{"formula": "Ca₃CrN₃", "sg": "Cmcm", "xc": "r2SCAN meta-GGA", "S_vib at 50 K [J/(mol K)]": 5.6, "S_vib at 100 K [J/(mol K)]": 30.1, "S_vib at 200 K [J/(mol K)]": 92.4, "S_vib at 298 K [J/(mol K)]": 144.2, "S_vib at 600 K [J/(mol K)]": 252.0, "S_vib at 1000 K [J/(mol K)]": 337.4}
{"formula": "non-crystalline Sn–Ge–Sb–Te (5 at.% Sn, 50 at.% Ge, 15 at.% Sb and 30 at.% Te)", "xc": "r²SCAN+rVV10", "remark": "a learned potential made the glass", "vibrational entropy at 300 K [k_B per atom]": 5.18, "E_ZPE [meV atom⁻¹]": 23.4}
{"formula": "Zn₂GeVAs₄", "sg": "I4̄2m", "case": "on the lattice of Zn2GeSiAs4", "xc": "PBEsol+DMFT", "Sommerfeld coefficient γ [mJ/(mol K²)]": 22.504}
{"formula": "Nb2SSeTe2", "sg": "P3m1", "case": "P3m1 order with 8% unlike pairs", "xc": "PBEsol+DMFT", "Sommerfeld coefficient γ [mJ/(mol K²)]": 19.932}
{"formula": "Pt7Ni", "sg": "Fm-3m", "case": "+1% biaxial strain in the (001) plane", "xc": "PBEsol+DMFT", "Sommerfeld coefficient γ [mJ/(mol K²)]": 31.984}
{"formula": "A15 trimolybdenum silicide (Mo3Si)", "xc": "r2SCAN meta-GGA", "specific heat (300 K) [kJ/(kg K)]": 0.290, "electronic contribution to the heat capacity [J/(mol K)]": 1.2}
{"formula": "Ba₄PtAu₂", "sg": "C2/m", "xc": "r2SCAN meta-GGA", "distance to the convex hull [meV atom⁻¹]": 50, "cohesion energy [eV atom⁻¹]": 3.66, "density of states at the Fermi level [per eV per atom]": 0.47, "bare Sommerfeld coefficient [mJ/(mol K²)]": 7.70, "ρ [g/cm^3]": 6.69, "formation energy with SOC [eV atom⁻¹]": -0.678}
{"formula": "La₄GaTe₂Se", "sg": "P2/m", "xc": "r²SCAN+rVV10", "distance to the convex hull [meV atom⁻¹]": 19, "cohesion energy [eV atom⁻¹]": 5.13, "density of states at the Fermi level [per eV per atom]": 0.50, "bare Sommerfeld coefficient [mJ/(mol K²)]": 9.36, "ρ [g/cm^3]": 6.26, "formation energy with SOC [eV atom⁻¹]": -1.670}
{"formula": "3R-silver indium oxide (AgInO2)", "xc": "r2SCAN meta-GGA", "isochoric heat capacity CV at T = 50 K [J/(mol K)]": 23.6, "isochoric heat capacity CV at T = 100 K [J/(mol K)]": 42.0, "isochoric heat capacity CV at T = 200 K [J/(mol K)]": 68.8, "isochoric heat capacity CV at T = 298 K [J/(mol K)]": 82.0, "isochoric heat capacity CV at T = 600 K [J/(mol K)]": 94.4, "isochoric heat capacity CV at T = 1000 K [J/(mol K)]": 98.0}
{"formula": "La₂PdAl₁₀", "sg": "I4/mmm", "xc": "r2SCAN meta-GGA", "distance to the convex hull [meV atom⁻¹]": 0.0, "cohesion energy [eV atom⁻¹]": 4.17, "density of states at the Fermi level [per eV per atom]": 0.25, "bare Sommerfeld coefficient [mJ/(mol K²)]": 7.5, "ρ [g/cm^3]": 4.13}
{"formula": "AlB2-type TiB2", "sg": "P6/mmm", "case": "-0.75% uniaxial strain along [11-20]", "xc": "PBEsol+DMFT", "Sommerfeld coefficient γ [mJ/(mol K²)]": 1.107, "measured": "unstrained TiB2 (P6/mmm): Sommerfeld coefficient 1.401 mJ/(mol K²)"}
{"formula": "RbMg(SO₄)₂", "sg": "P3̄", "xc": "r2SCAN meta-GGA", "distance to the convex hull [meV atom⁻¹]": 71, "cohesion energy [eV atom⁻¹]": 4.42, "density of states at the Fermi level [per eV per atom]": 0.68, "bare Sommerfeld coefficient [mJ/(mol K²)]": 19.2, "ρ [g/cm^3]": 2.81}
{"formula": "Zr₂Ga", "sg": "I4/mcm", "xc": "r2SCAN meta-GGA", "S_vib at 50 K [J/(mol K)]": 9.0, "S_vib at 100 K [J/(mol K)]": 34.5, "S_vib at 200 K [J/(mol K)]": 76.5, "S_vib at 298 K [J/(mol K)]": 104.4, "S_vib at 600 K [J/(mol K)]": 155.4, "S_vib at 1000 K [J/(mol K)]": 193.5}
{"formula": "ZrTiPd", "sg": "P4/nmm", "xc": "PBEsol+DMFT", "Sommerfeld coefficient γ [mJ/(mol K²)]": 7.689}
{"formula": "Nb14MoRh", "sg": "P4/mmm", "xc": "r2SCAN meta-GGA", "distance to the convex hull [meV atom⁻¹]": 3, "cohesion energy [eV atom⁻¹]": 6.42, "density of states at the Fermi level [per eV per atom]": 0.97, "bare Sommerfeld coefficient [mJ/(mol K²)]": 36.5, "ρ [g/cm^3]": 8.90}
{"formula": "Y₆TeO₁₂", "sg": "R3̄", "xc": "r2SCAN meta-GGA", "S_vib at 50 K [J/(mol K)]": 17, "S_vib at 100 K [J/(mol K)]": 80, "S_vib at 200 K [J/(mol K)]": 230, "S_vib at 298 K [J/(mol K)]": 363, "S_vib at 600 K [J/(mol K)]": 652, "S_vib at 1000 K [J/(mol K)]": 884}